First-principles data

C9H10ClNO2 (P-1); r²SCAN+rVV10; electron mass 24° off the a-axis: 7.8 m0; electron effective mass m_e* at 17° to [101̄]: 8.9 m0; electron effective mass at 10° from the normal to the ac plane: 46 m0
Sr2Mg3Ga (R-3m); r2SCAN meta-GGA; spectral width of the hyperbolic regime: 0.00 eV; mean interband ε″ (800–2500 nm): 38